Simulation summary

| Formula | Space group | System | Functional | Remark | Result |
|---|---|---|---|---|---|
| Ba2BiUSe6 | No. 14 | - | r²SCAN+rVV10 | - | energy above the convex hull 6 meV atom⁻¹; E_coh 4.50 eV atom⁻¹; density 6.37 g/cm³; E_form (SOC) -1.553 eV atom⁻¹ |
| BaEu2PtO5 | P-4b2 | - | r2SCAN | - | u_rms,∥c(Ba, 298 K) 0.098 Å; 298 K rms displacement ⟨u_⊥c²⟩^(1/2) of barium atoms 0.087 Å; u_rms,∥c(Eu, 298 K) 0.072 Å; 298 K rms displacement ⟨u_⊥c²⟩^(1/2) of europium atoms 0.071 Å; u_rms,∥c(Pt, 298 K) 0.055 Å; 298 K rms displacement ⟨u_⊥c²⟩^(1/2) of platinum atoms 0.065 Å |
| ZnBe3Se4 | No. 215 | - | HSE06 | - | E_f -0.89 eV atom⁻¹ |
| HoPd2Si2 | No. 139 | - | r2SCAN | - | magnetization M 0.79 Bohr magnetons per atom |
| La2Ir3CuAl4 | No. 115 | - | PBEsol | without LO-TO splitting | highest Γ-point phonon frequency 353 cm^-1 |
| Cu2HgSiSeTe3 | No. 8 | Cm order with 50% unlike pairs | WC | - | density of states within about 0.4 eV of the Fermi energy 0.304 states/eV per atom |
| La2Ni3Ga6 | No. 189 | - | r2SCAN | - | 5d-projected local density of states at the Fermi level per eV per lanthanum atom 0.65; 4f-projected local density of states at the Fermi level per eV per lanthanum atom 0.083; 3d-projected local density of states at the Fermi level per eV per nickel atom 0.47; 4s-projected local density of states at the Fermi level per eV per gallium atom 0.043; 4p-projected local density of states at the Fermi level per eV per gallium atom 0.37 |
| FeRh2Al8 | No. 71 | - | r2SCAN | - | C11 278 GPa; C12 71.7 GPa; C13 103 GPa; C22 190 GPa; C23 100 GPa; C33 219 GPa |
| Sr4Ti3IrO12 | P4/m | (001) surface, ending in Ti2O4 over Sr2O2 | r2SCAN | - | work function 5.32 eV |
| Zn4S2SeTe | No. 121 | - | M06-SX | - | electron band mass 0.17 m₀ |
| Ra2Mg(BO3)2 | R-3m | - | HSE06 | - | calculated minimum direct band gap 6.07 eV; calculated E_g^SOC 6.08 eV; calculated min. direct gap (incl. SOC) 6.08 eV |
| Ta5Mo4Co | - | film with its surfaces parallel to the (110) planes, about 9 Å thick, with Ru for the outermost Co | HSE06 | - | magnetization M 0.11 Bohr magnetons per atom |
| rhombohedral lanthanum aluminum oxide | No. 167 | complex formed by an O monovacancy and Sr on the La site | HSE06 | a level of Sr_La–v_O may be missing | E_b (neutral pair from neutral constituents, isolated defects minus complex) 3.87 eV |
| K3AsO3Se | No. 11 | - | r2SCAN | - | average Bader charge of K 0.85 e; average Bader charge of As 2.29 e; average Bader charge of O -1.30 e; average Bader charge of Se -0.94 e |
| lithium aluminum iodide | No. 82 | - | r²SCAN+rVV10 | - | in-plane (ab) electron effective mass 0.92 m₀; electron effective mass m_e* along the c direction 0.90 m₀ |
| ZnBe2O3 | No. 44 | - | r2SCAN | - | E_f -2.47 eV atom⁻¹ |
| BaCu2Si | No. 166 | - | r2SCAN | - | E_f -0.29 eV atom⁻¹ |
| strontium sulphite | No. 11 | - | r2SCAN | - | hole eff. mass (19° from [10−1]) 1.8 m₀; effective mass of holes in the [101] direction 2.6 m₀; effective mass of holes in the b direction 7.1 m₀ |
| LiIrIn2 | Fm-3m | - | r²SCAN+rVV10 | - | density 10.60 g/cm³; ΔE vs. competing phases -25 meV atom⁻¹; E_coh 4.02 eV atom⁻¹; D(E_F) 0.35 per eV per atom |
| SrCaSn2Te4 | No. 10 | - | r²SCAN+rVV10 | - | phonon free energy F_ph(50 K) 16 meV atom⁻¹; phonon free energy F_ph(100 K) 7 meV atom⁻¹; phonon free energy F_ph(200 K) -25 meV atom⁻¹; phonon free energy F_ph(298 K) -68 meV atom⁻¹; phonon free energy F_ph(600 K) -247 meV atom⁻¹; phonon free energy F_ph(1000 K) -544 meV atom⁻¹ |
| Ga2TeSSe | Cc | - | HSE06 | - | average bond length from S to its 3 closest atoms 2.342 Å; average bond length from Te to its 3 closest atoms 2.654 Å |
| Cd4BeSe5 | I-4 | (210) surface, ending in Se over Cd4BeSe3 | r²SCAN+rVV10 | - | direction-averaged surface stress (tensile positive) 0.2 N/m |
| iron(II) diphosphate | No. 2 | - | r²SCAN+U | - | compression modulus 110 GPa |
| V4Mo2O13 | No. 1 | - | r²SCAN+U and HSE06 | - | ω_LO,max 978 cm^-1 |
| LaAcS4 | No. 8 | - | r²SCAN+rVV10 | - | energy above the convex hull 71 meV atom⁻¹; E_coh 5.52 eV atom⁻¹; density 5.08 g/cm³; E_form (SOC) -2.122 eV atom⁻¹ |
| double perovskite Sr2CoTeO6 | - | - | HSE06 | - | calculated minimum direct band gap 3.43 eV; density 6.05 g/cm³; ΔE vs. competing phases -32 meV atom⁻¹ |
| Sc4Mo2AsTe | No. 65 | - | PET-OMat-S (machine-learned potential) | doubtful: it relaxed to a cell whose proportions differ from the given one's by over 8% | V/N 21.2 A^3/atom |
| NaCrTiO4 | No. 74 | - | r²SCAN+U | - | m_e*[100] 1.2 m₀; electron effective mass m_e* along the c direction 2.9 m₀; electron effective mass along b 3.8 m₀ |
| Pm-3m FeCo(110)/P6_3/mmc MoSe2(0001) | - | - | r²SCAN+rVV10 with HSE06 band edges | this method failed a lab check: a barrier's change between two metals on one substrate | E_c − E_F at the interface 0.60 eV; E_F − E_v at the interface 0.80 eV |
| La6AsSe2S3 | No. 12 | - | r²SCAN+rVV10 | metallic, and in good metals electrons carry most of the heat | Pugh's ratio B/G 1.89; v_l 4.79 km s⁻¹; shear sound velocity 2.67 km s⁻¹; Debye sound velocity v_D 2.97 km s⁻¹; Debye temperature θ_D 295 K; minimum lattice thermal conductivity κ_min 0.63 W/mK |
| Y5GaAl4 (110) | No. 123 | 7.5 Å film | HSE06 | doubtful: it includes the strain energy of another functional's geometry | surface energy γ 1.21 J m⁻² |
| Ra4SnI4 | No. 12 | - | r²SCAN+rVV10 | - | energy above the convex hull 17 meV atom⁻¹; E_coh 3.35 eV atom⁻¹; density 5.71 g/cm³; E_form (SOC) -1.563 eV atom⁻¹ |